DFT results

## monazite-type TbPO₄
DFT-r2SCAN results
elastic tensor component C46: -13.6 GPa

## Ni₂Mn₃VP₆O₂₄ (P1, triclinic)
r2SCAN+U shifted to the HSE06 gap results
index of refraction at 589 nm for light polarized 5° from the c-axis: 2.03
refractive index n at 5° from [100] (λ = 589 nm): 2.06
refractive index at 589 nm normal to the ac plane: 2.27

## AlInZnS₄ (I4̄, tetragonal)
DFT-r2SCAN results
static dielectric constant: 8.3

## Al₂SiS (I4̄2d, tetragonal), (110)-oriented surface
DFT-r2SCAN results
surface formation energy: 0.83 J/m2

## rock-salt MgSe (Fm3̄m, cubic), +2.4% uniaxial deformation along [001]
DFT-r2SCAN results
crystal density: 4.131 g/cm3
mean distance to the closest neighbouring atom: 2.722 Å
smallest first-neighbour distance of selenium: 2.722 Å
longest Se–neighbour distance in the first coordination sphere: 2.802 Å
mean transverse strain ε_trans: -0.519 %
experimental value: unstrained MgSe (rock salt, Fm-3m): density = 4.21 g/cm³

## GaNiPd₂ (Fm3̄m, cubic)
DFT-r2SCAN results
unscreened free-carrier plasma energy ħω_p: 4.48 eV
solar-weighted absorptance of an optically thick sample: 40 %
luminous transmittance T_lum for a 10 nm thin film: 27 %
mean ε2 over 800–2500 nm (interband only, no Drude term): 38

## CoTi₅Sb₃ (P6₃/mcm, hexagonal)
DFT-r2SCAN results
calculated energy band gap: 0.00 eV

## Sr3Fe2MoO9 (P-3m1)
r2SCAN+U results
ratio of bulk modulus to shear modulus: 1.85
longitudinal speed of sound: 7.06 km s⁻¹
shear wave velocity: 3.96 km s⁻¹
Debye-averaged speed of sound: 4.41 km s⁻¹
Debye temperature: 568 K
minimum lattice contribution to the thermal conductivity: 1.6 W/mK

## IrZr₅ (C2/m, monoclinic)
DFT-r2SCAN results
Zr 4d partial density of states at the Fermi level per eV per Zr atom: 1.07
Ir 5d partial density of states at the Fermi level per eV per Ir atom: 0.37

## InAlAs2 (R3m), Mg on Al's site, in the growth that favours it most
r2SCAN+rVV10 with HSE06 band edges results
formation energy at the VBM for charge state 0: 0.70 eV
formation energy at the VBM for charge state -1: 0.74 eV

## Nb₂CaS₄ (Pbcm, orthorhombic)
DFT-r2SCAN results
atomic volume: 20.0 A^3/atom

## RhBa₄NBr₂ (P2/m, monoclinic)
r2SCAN+rVV10 results
effective mass of electrons: 0.55 m_0

## SnIn₂ZnP₄ (I4̄2m, tetragonal), magnesium-for-indium substitution
DFT-HSE06 results
(0/−1) thermodynamic transition level above the valence band edge: 0.03 eV
(0/−1) thermodynamic transition level below the conduction band edge: 1.42 eV

## WY₄N₄ (P4/nmm, tetragonal)
DFT-r2SCAN results
modulus of elasticity in shear: 128 GPa
tensile modulus: 310 GPa

## CoHf₄Zr (P4/mmm, tetragonal)
DFT-r2SCAN results
calculated energy band gap: 0.00 eV

## CoB(001) (Pnma)/Cu₂HgSiTe₄(001) (I4̄2m) interface
r2SCAN+rVV10 with HSE06 band edges results
remark: this method failed a lab check: a barrier's change between two metals on one substrate
n-type Schottky barrier height: 0.37 eV
p-type Schottky barrier height: 0.32 eV